Simulation summary

| Crystal | Symmetry | Method | Film's extinction coefficient k at 365 nm | Film's refractive index n at 365 nm |
|---|---|---|---|---|
| MnRh2O4 | Fd-3m, no. 227 | r²SCAN+U with the gap of HSE06, with independent particles | 0.37 | 3.01 |